DFT results

- monoclinic zinc gold fluoride ZnAu2F8 (011) (P21/c, #14), F-terminated, with F, Au, F and F beneath, from the bulk band edges: HSE06 surface IP 10.7 eV